Task: estimate the DFT (PBE) result for 14H-SiC (P3m1).
Answer: cell volume 293.9 Å³ and number of atoms in the cell 28

Task: estimate the r2SCAN+rVV10 result for Tl2Ba2Se3 (R-3m).
Answer: cell volume (hexagonal axes) 715.5 Å³ and number of atoms in the cell 21

Task: estimate the DFT (PBE) result for Sc8Ru3Ir2 (Pm-3m).
Answer: cell volume 260.7 Å³ and number of atoms in the cell 13

Task: estimate the r2SCAN meta-GGA result for CdPbO3 (R-3).
Answer: cell volume (hexagonal axes) 420.0 Å³, number of atoms in the cell 30 and volume per atom 14.00 Å³

Q: What does Stillinger-Weber (force field) give for Zn2STe (I-42d)?
A: The cell volume is 386.8 Å³ and the number of formula units Z is 4.

Q: What does HSE06+D3 give for Ga2SnTe (I-42d)?
A: The cell volume (16 atoms) is 459.0 Å³.

Q: What does PBEsol+D3 give for SiC3 (P-4m2)?
A: The cell volume is 31.61 Å³ and the number of formula units Z is 1.

Q: What does MACE-MPA-0 (machine-learned potential) give for Ta4V (Fmmm)?
A: The cell volume is 348.0 Å³ and the number of formula units Z is 4.

Q: What does DFT (PBEsol) give for RbCrTeO6 (P312)?
A: The cell volume (9 atoms) is 141.6 Å³ and the volume per atom is 15.73 Å³.

Q: What does r2SCAN meta-GGA give for Li2CdGeSe4 (I-42m)?
A: The cell volume is 392.4 Å³, the number of atoms in the cell is 16 and the volume per atom is 24.53 Å³.

Task: estimate the MACE-MPA-0 (machine-learned potential) result for Eu3Sn2Se2Te3 (R3m).
Answer: cell volume (hexagonal axes) 965.1 Å³ and number of formula units Z 3

Q: What does r2SCAN meta-GGA give for B2 ScRu (Pm-3m)?
A: The cell volume (2 atoms) is 32.77 Å³.